DFT results

SnZnSe2 (R3m), atomically thin sheet, 1 layer by PBE+D3(BJ) -> cleavage energy 0.36 J/m²